DFT results

According to r2SCAN+rVV10, monolayer HfSe$_{2}$/TiC(100) has an ideal work of separation (unrelaxed) of 0.402 J/m2, a vertical distance between the monolayer and the surface of 3.16 Å, a work function Φ of the contact of 4.70 eV and a vacuum-level shift ΔE$_{vac}$ upon sheet adsorption of 0.286 eV. According to r2SCAN+rVV10, monolayer BiOI/Cu(110) has an ideal work of separation (unrelaxed) of 0.637 J/m2, a vertical distance between the monolayer and the surface of 2.483 Å and a work function Φ of the contact of 4.438 eV.